{"formula": "Ba₃Ti₃O₁₂B₂", "sg": "P6̄2m", "xc": "r2SCANh", "magnetic moment [μB/formula unit]": 0.00}
{"formula": "AlLiBr₄", "sg": "Cmcm", "xc": "rev-vdW-DF2", "total spin moment [μB/formula unit]": 0.00}
{"formula": "Sc₂BeTe₄", "sg": "Fd3̄m", "xc": "r2SCAN+rVV10", "total magnetic moment [μB per formula unit]": 0.00}
{"formula": "CeNi4Cd", "sg": "F-43m", "xc": "DFT (r2SCAN)", "net moment [μB/formula unit]": 0.1}
{"formula": "Cu₁₄Pt₃Y₂", "sg": "R3m", "xc": "DFT (r2SCAN)", "magnetic moment per formula unit [μB]": 0.00}
{"formula": "PtPu", "sg": "R3̄m", "xc": "HLE17", "remark": "not the ground state", "total spin moment per formula unit [μB]": 6.80}
{"formula": "IrNiHf", "sg": "Pnma", "xc": "DFT (r2SCAN)", "net moment per formula unit [μB]": 0.00}
{"formula": "ZnCd₂MgSb₄", "sg": "Pc", "xc": "hybrid DFT (HSE06)", "total magnetic moment per formula unit [μB]": 0.00}